(114) FePd3Pt4 surface [I4/mmm], top layer FePd3Pt4, then FePd3Pt4 by r2SCAN meta-GGA → surface energy 1.69 J/m²
(11-21) HfZr surface [P-6m2] by r2SCAN meta-GGA → surface energy 1.97 J/m²
MgSiAsP [I212121], (110) surface by r2SCAN+rVV10 → surface energy 0.94 J/m²
(0001) KCu4As2 surface [R-3m] by r2SCAN meta-GGA → surface energy 0.51 J/m²
CrIr [P4/mmm], (101) surface, 8.6 Å film by HISS (remark: doubtful: it includes the strain energy of another functional's geometry) → surface energy 2.91 J/m²
(001) LaB2O4Cl surface [P-1], top layer Cl, then La by r2SCAN meta-GGA → surface energy 0.28 J/m²
(100) InBi3Te4 surface [I4/mmm], 12.8 Å thin film by HSE06 hybrid DFT (remark: doubtful: it includes the strain energy of another functional's geometry) → surface energy 0.18 J/m²
Ba2HfTaO6 [Fm-3m], (110) surface by r2SCAN meta-GGA → surface energy 1.46 J/m²
(11-20) rhombohedral perovskite barium cerate surface by r2SCAN meta-GGA → surface energy 0.89 J/m²
Ca3PtO6 [R-3], (21-34) surface by r2SCAN meta-GGA → surface energy 1.08 J/m²
(010) Rb2SnZn2Te4 surface [C2/m], 6.7 Å thin film by PET-MAD-S 1.6 (machine-learned potential) → surface energy 0.32 J/m²
ScPt3Al2 [P63/mmc], (10-10) surface, 3.7 Å film by HSE06 hybrid DFT (remark: doubtful: it includes the strain energy of another functional's geometry) → surface energy 2.00 J/m²